Computed values

SrB4O6F2 in P-1 / r²SCAN / E above hull: 4 meV atom⁻¹ / cohesive energy Ec: 6.45 eV per atom / ρ: 2.77 g/cm^3
GeSeS in P21/c, H interstitial defect / r²SCAN+rVV10 with HSE06 band edges (remark: further charges may be stable) / zero-phonon line energy E_ZPL for capture of a hole by the defect with charge -1: 1.72 eV / E_rel (h⁺ capture at q = -1): 0.60 eV / emission maximum assuming radiative hole capture by a center of charge -1: 1.12 eV / FWHM at 300 K of the luminescence from hole capture by a centre of charge -1: 0.43 eV
CrIrTe in Cmcm, at 2 GPa / PBEsol+DMFT / theoretical band gap: 0.0 eV
SiGe (110) with an ErPt2 overlayer / r²SCAN with HSE06 band edges (remark: this method failed its lab check; 4f levels left out) / Schottky barrier height for electrons: 0.74 eV / Schottky barrier height for holes: 0.30 eV
perovskite BiInO3 in Pna21 / HSE06 / theoretical band gap: 4.2 eV
Sc3Al in P63/mmc / r²SCAN / mean Bader charge on scandium atoms: 0.99 e / mean Bader charge on aluminum atoms: -2.49 e
CaIn2O4 in Fd-3m, Ca vacancy / r²SCAN with HSE06 band edges / trap level Et − Ev (−1/−2): 1.94 eV / trap depth Ec − Et (−1/−2): 1.62 eV
TlCaBiI6 in P312 / r²SCAN shifted to the HSE06 gap with spin–orbit coupling / theoretical absorption onset relative to the band gap: 0.26 eV / photon energy at which the direct absorption coefficient reaches 10 μm⁻¹: 2.39 eV / direct absorption coefficient at 589 nm: 0.00 per μm / ideal PCE at 0.5 μm absorber thickness (direct transitions only): 16.6 %
MgGa2TiO6 in R3 / r²SCAN / bulk modulus K: 205 GPa
ZrTiPt in P4/nmm / PBEsol / density of states within about 0.2 eV of the Fermi energy: 0.621 states/eV per atom / Voigt–Reuss–Hill shear modulus: 61.04 GPa / VRH Young's modulus: 162.6 GPa / elastic stiffness coefficient c11: 244.0 GPa / elastic stiffness coefficient c12: 119.8 GPa / elastic stiffness coefficient c13: 136.7 GPa
BaO4 in P2/m / rVV10 (remark: doubtful; without LO-TO splitting) / top zone-centre optical mode: 1127 1/cm
Mn3Ni in Pm-3m / GAM (remark: doubtful) / lowest Γ-point phonon frequency excluding acoustic modes (imaginary reported as negative): 153.7 1/cm